{"compound": "ordered LiI0.25Cl0.75", "space_group": "Pm-3m", "method": "DFT (PBE)", "unit-cell volume [Å³]": 160.1, "number of atoms in the cell": 8}
{"compound": "HfCoO3", "space_group": "R3c", "method": "MACE-MPA-0 (machine-learned potential)", "unit-cell volume (hexagonal axes) [Å³]": 356.9, "number of formula units Z": 6}